DFT results

compound	space group	theory	remark	calculated VBM–CBM gap [eV]
LiPrGe2	Pnma	r2SCAN meta-GGA	4f levels left out	0.00
MgAg2Ga8	C2/m	HSE06 hybrid DFT	-	0.00
NbWMo2Si8	Pmmm	optB88-vdW	-	0.00
KCuMoO4(OH)	Pnma	r2SCAN meta-GGA	-	1.61